formula	space group	method	result
Nd1 O8 Rb1 W2	C2/c	DFT-r2SCAN	cell volume 673.4 Å³; number of atoms in the cell 48
Cu2 In1 Mn1	Fm-3m	BLYP	cell volume (16 atoms) 253.3 Å³
Ge1 Hf2 O6	P-3m1	DFT-PBEsol	cell volume 90.80 Å³; number of formula units Z 1
B2 P1 Sb1	P-4m2	TM	cell volume 57.34 Å³; number of atoms in the cell 4